First-principles data

Task: estimate the SCAN+rVV10 result for the (100) tetragonal ordered BeSn0.5Si0.5P2 surface [No. 82] (t_film = 13.1 Å).
Answer: surface electron affinity (EA) 5.11 eV

Task: estimate the r2SCAN+rVV10 result for monoclinic Ce4N2Te2Se [No. 12].
Answer: total ms (with SOC) 3.81 μB per formula unit